Simulation summary

tetragonal Sr2Pd3ZnSi4 in P-4m2 by r²SCAN => computed energy gap 0.00 eV
rhombohedral AcCd2BiO6 in R3, -3.6% biaxial strain parallel to (0001), zero out-of-plane strain by PBEsol => computed energy gap 0.85 eV
LiHfRhPb in F-43m by PBEsol => computed energy gap 1.26 eV
monoclinic ordered Sr0.5Ca0.5O2 in C2 by DD-RSH-CAM => computed energy gap 7.64 eV
trigonal lithium strontium orthosilicate in P3121 by GW (G0W0 from r2SCAN) => computed energy gap 7.83 eV
K2EuTa5O15 in Pbam by r²SCAN => computed energy gap 0.31 eV
monoclinic Rb2Li2ThO4 in C2/m by HSE12 => computed energy gap 5.48 eV
monoclinic Ba5AsP7 in Cm by evGW0@r2SCAN => computed energy gap 1.55 eV
tetragonal Ca2NiO3F in P4/nmm by r²SCAN => computed energy gap 0.00 eV
tetragonal Cu6TaVSe8 in P-4m2 by GW (G0W0 from r2SCAN) => computed energy gap 1.65 eV
tetragonal Rh4CuAl5 in P4/mmm by HSE06 => computed energy gap 0.00 eV
(110) tetragonal ordered Ta0.375Nb0.625 surface in P4/mmm, film thickness 6.9 Å by r²SCAN => computed energy gap 0.00 eV